First-principles data

We ran HSE06 on Cu2GaAlS4 in I-4 and found that its conventional cell volume (16 atoms) is 301.0 Å³.

When NiCoTeO6 in P4_2nm is calculated with r²SCAN+U, the conventional cell volume (Z = 2) is 180.9 Å³.

We ran rVV10 on antifluorite Na2Se and found that its unit-cell volume (12 atoms) is 316.7 Å³ and its volume per atom is 26.39 Å³.

We ran LDA on ZrSnSe4 in P2/m and found that its cell volume V is 146.7 Å³ and its number of formula units Z is 1.

When Pb3SnSe4 in R-3m is calculated with HSE06, the unit-cell volume (hexagonal axes, Z = 3) is 692.4 Å³ and the volume per atom is 28.85 Å³.

We ran r2SCAN on CaFeAgP in P4/nmm and found that its cell volume is 152.2 Å³, its number of atoms in the cell is 8 and its volume per atom is 19.03 Å³.

We ran Stillinger-Weber (force field) on Cd2ZnSe2Te in I-4m2 and found that its unit cell volume is 333.5 Å³ and its number of formula units Z is 2.

When Zr3CP in Cmcm is calculated with HSE12, the cell volume V is 327.6 Å³ and the number of atoms in the cell is 20.

We ran r2SCAN on Fr5Cu4O9 in Immm and found that its unit cell volume (Z = 2) is 857.2 Å³.

We ran HSE06+D3 on Be2TiSe4 in I-42m and found that its unit cell volume is 296.7 Å³ and its number of atoms in the cell is 14.

We ran OFR2 on BeZn3Te4 in I-42m and found that its unit cell volume (Z = 2) is 421.0 Å³.

When In5GaAs2Sb4 in P3m1 is calculated with r2SCAN, the unit cell volume (Z = 1) is 384.3 Å³ and the volume per atom is 32.02 Å³.